First-principles data

Formula; Symmetry; Method; Remark; Result
Cu2Ta; Immm; PET-OMat-S (machine-learned potential); doubtful: it relaxed to a cell whose proportions differ from the given one's by over 8%; volume of the conventional unit cell (Z = 2) 84.01 Å³
MoN6Ta5; Imm2; DFT-PBEsol; -; volume of the conventional unit cell (24 atoms) 266.8 Å³
SrHg2; P6/mmm; DFT-r2SCAN; -; volume of the conventional unit cell (3 atoms) 85.89 Å³
K2B4O7 (potassium tetraborate); P-1; PBE0; -; "volume of the conventional unit cell 630.8 Å³; number of formula units Z 4"
Zn2SnGeO6; R3; SevenNet-l3i5 (machine-learned potential); -; "volume of the conventional unit cell (hexagonal axes, 30 atoms) 325.6 Å³; volume per atom 10.85 Å³"
C2GeSn3; P3m1; DFT-r2SCAN; -; "volume of the conventional unit cell 119.1 Å³; number of formula units Z 1"
Hf2MgSb8Sr3Zr2; C2/m; PET-OMat-S (machine-learned potential); -; "volume of the conventional unit cell (32 atoms) 939.7 Å³; volume per atom 29.37 Å³"
B20 GaPd; -; r2SCAN+rVV10; -; volume of the conventional unit cell (8 atoms) 116.5 Å³
AgNaSiTe4Zn; I-4; DFT-PBEsol; -; "volume of the conventional unit cell (16 atoms) 489.3 Å³; volume per atom 30.58 Å³"
CrCu3; I4/mmm; DFT-PBEsol; not the ground state; "volume of the conventional unit cell 194.2 Å³; number of atoms in the cell 16"
F7FeLi4; F-43m; DFT-PBE; -; "volume of the conventional unit cell 592.1 Å³; number of formula units Z 4"
Bi6S5SeTe3; Cm; r2SCAN+D3(BJ); -; volume of the conventional unit cell (30 atoms) 873.4 Å³
Al9BaSr4; R-3m; DFT-r2SCAN; -; volume of the conventional unit cell (hexagonal axes, 42 atoms) 1079 Å³
CoGa2Li4; R-3m; DFT-r2SCAN; -; "volume of the conventional unit cell (hexagonal axes) 294.0 Å³; number of formula units Z 3; volume per atom 14.00 Å³"
La4RuSb; P21/m; DFT-r2SCAN; -; "volume of the conventional unit cell (Z = 2) 385.3 Å³; volume per atom 32.11 Å³"
stannite copper manganese tin selenide; I-42m; CHGNet 0.3.0 (machine-learned potential); -; "volume of the conventional unit cell 386.4 Å³; number of atoms in the cell 16; volume per atom 24.15 Å³"